Simulation summary

Q: What does r²SCAN+rVV10 give for Ba₈RhAu₂ in C2/m, #12?
A: The D(EF) is 0.86 per eV per atom.

Task: estimate the r2SCAN result for Sc₂Ni₂Zn in Immm, #71.
Answer: D(EF) 0.59 per eV per atom

Q: What does r2SCAN give for Ca₂AuZn₂ in C2/m, #12?
A: The D(EF) is 0.55 per eV per atom.

Task: estimate the r2SCAN result for Hf4ZnP in I422.
Answer: D(EF) 0.78 per eV per atom

Task: estimate the r2SCAN result for Sc₄Pd₉Al₂₄ in P-1, #2.
Answer: D(EF) 0.22 per eV per atom

Task: estimate the r²SCAN+rVV10 result for Na₂CuSb₂ in C2/m, #12.
Answer: D(EF) 0.29 per eV per atom

Q: What does r2SCAN give for ZrAuGe in Pnma, #62?
A: The D(EF) is 0.40 per eV per atom.

Task: estimate the r2SCAN result for MoFeRh₂ in I4/mmm, #139.
Answer: D(EF) 0.65 per eV per atom

Q: What does r2SCAN give for La₅Pd₂O₁₂ in C2/m, #12?
A: The D(EF) is 0.38 per eV per atom.

Q: What does r2SCAN give for Mg₄Ag in I4/mmm, #139?
A: The D(EF) is 0.31 per eV per atom.

Task: estimate the r²SCAN+U+rVV10 result for K₃Ag₂MnBr₉ in P-3m1, #164.
Answer: D(EF) 0.26 per eV per atom

Task: estimate the r2SCAN result for La₄Ce₃YN₈ in R-3m, #166.
Answer: D(EF) 0.53 per eV per atom

Q: What does r2SCAN give for V2RhC in R-3m?
A: The D(EF) is 0.83 per eV per atom.

Q: What does r2SCAN give for SrCaAu₄Sn₂ in R-3m, #166?
A: The D(EF) is 0.35 per eV per atom.

Q: What does r2SCAN give for Nb₂Te₂S in P2₁/m, #11?
A: The D(EF) is 0.37 per eV per atom.

Q: What does r2SCAN give for Y₂ZnIn in P4/mmm, #123?
A: The D(EF) is 0.68 per eV per atom.